r2SCAN+rVV10 predicts that a-Si5Te50S45 (at.%) (remark: a learned potential made the glass) has a harmonic heat capacity (100 K) of 0.211 J/(g K), a harmonic heat capacity (150 K) of 0.248 J/(g K), a harmonic heat capacity (200 K) of 0.269 J/(g K), a harmonic heat capacity (250 K) of 0.282 J/(g K), a harmonic heat capacity (300 K) of 0.290 J/(g K) and a harmonic heat capacity (400 K) of 0.299 J/(g K).
r2SCAN with HSE06 band edges gives PdAs2 on GaN(000-1) (remark: this method failed its lab check) an electron barrier of 2.39 eV and a hole barrier of 0.76 eV.
r2SCAN meta-GGA predicts that intermetallic YCo4Ga (No. 191) has a formation energy of -0.2 eV/atom.
r2SCAN meta-GGA gives K3Ge(OH)S3·H2O (No. 2) a gap slope with pressure of 185 meV/GPa, a calculated gap slope with log volume of -3.52 eV, a calculated least direct gap slope with log volume of -3.83 eV and a hydrostatic bulk modulus of 19.0 GPa.
r2SCAN with spin–orbit coupling predicts that Ag2Cu2TiS4 (silver copper titanium sulfide) (No. 121) has a undoped Seebeck coefficient (a, 900 K) of 129 μV/K and a undoped Seebeck coefficient (c, 900 K) of 311 μV/K.
r2SCAN+rVV10 predicts that C10H7P3 (No. 2) has a formation energy of 0.2 eV/atom.
r2SCAN+rVV10 predicts that 2Ha-TaSe2 has an elastic constant (C11) of 171 GPa, an elastic constant (C12) of 53.0 GPa, an elastic constant (C13) of 9.0 GPa, an elastic constant (C33) of 42.5 GPa and an elastic constant (C44) of 12.5 GPa.
r2SCAN meta-GGA gives intermetallic Sc2MgPd4In (No. 123) a unscreened plasma energy of free electrons of 5.65 eV, a least unscreened plasma energy over polarisations of 5.52 eV, a lowest plasmon of 11.56 eV, a plasmonic quality −ε1/ε2 at 633 nm of 0.28, a sunlight absorbed by an opaque piece of 36 % and a daylight through a 10 nm film of 47 %.